delta-H$_2$Ti in No. 225, under 4 GPa
functional: DFT (PBEsol)
lowest optical phonon at the zone centre (negative if imaginary): 1201 cm⁻¹

B$_4$CO$_4$ in No. 9
functional: r2SCAN meta-GGA
bulk modulus: 267 GPa

InI in Cmcm
functional: r2SCAN+rVV10
density: 5.58 g/cm³
energy above competing phases: -50 meV/atom
cohesive energy: 2.57 eV/atom
observed: density 5.32 g/cm³ (orthorhombic, 298 K), cohesive energy 2.35 eV per atom

A15 IrNb$_3$
functional: DFT (PBE)
energy of formation: -0.43 eV per atom

C$_2$Cs$_2$Pd in No. 164
functional: an independent-particle absorption spectrum (r2SCAN+rVV10, shifted to HSE06's gap)
birefringence at 589 nm: 0.976
refractive index at 589 nm: 2.52
calculated height of the onset of absorption above the band gap: 0.07 eV

MgNiO2 in C2/m, element: Ni
functional: PBEsol+U+V
mean U by linear response: 7.40 eV
mean V to the ligands by linear response: 0.73 eV
d share of the valence-band top by PBEsol+U+V: 13 %

AlBa$_2$O$_6$Ta (100) in No. 225
functional: r2SCAN meta-GGA
surface energy: 1.31 J/m²

Al$_2$As$_2$InP in No. 119
functional: DFT (PBEsol)
lowest optical phonon at the zone centre (negative if imaginary): 62.61 cm⁻¹

Ca$_3$Ge$_2$Mn$_3$Sn in No. 129
functional: DFT (PBE)
density: 4.56 g/cm³
energy above competing phases: 84 meV/atom
cohesive energy: 3.48 eV/atom
states at Fermi level: 0.11 per eV per atom

hexagonal GdH$_3$O$_3$
functional: r2SCAN+rVV10
density: 5.60 g/cm³
energy above competing phases: -37 meV/atom
cohesive energy: 4.95 eV/atom
observed: density 5.56 g/cm³

Li$_2$NiSi in No. 216
functional: r2SCAN meta-GGA
density: 3.67 g/cm³
energy above competing phases: 43 meV/atom
cohesive energy: 3.46 eV/atom
states at Fermi level: 0.40 per eV per atom

B$_6$Hf$_2$Zr in No. 194
functional: r2SCAN meta-GGA
shear modulus: 246.6 GPa
Young's modulus: 558 GPa

GaNbTcV in No. 216
functional: r2SCAN meta-GGA
energy of formation: -0.32 eV per atom

CoH$_3$Zr (010) in No. 63, d$_{slab}$ = 20.6 Å
functional: DFT (PBEsol)
work function: 4.81 eV

O$_5$PTa in No. 33
functional: at 0 K, r2SCAN
largest clamped Pockels coefficient r: 0.74 pm/V
clamped n³r in the best direction: 5.1 pm/V
largest clamped n³r over the permittivity along the field: 0.23 pm/V

ordered Sc$_{0.5}$In$_{0.5}$N in No. 156, +3.6% biaxial strain parallel to (0001), zero out-of-plane strain
functional: MACE-MPA-0 (machine-learned potential)
energy relative to the unstrained cell: 31.75 meV/atom
mean in-plane stress, positive in tension: 8.556 GPa